DFT results

With r2SCAN+rVV10, we obtain for CsK2MgBr5 (space group Immm) a volume of the unit cell (18 atoms) of 615.2 Å³.
With vdW-DF3-opt2, we obtain for NbS2IBr (space group P-1) a volume of the unit cell (10 atoms) of 262.7 Å³.